First-principles data

Task: estimate the r2SCAN result for monoclinic Fr2CsK3I6 (C2/m).
Answer: average I-site bond length (6 nearest neighbors) 3.749 Å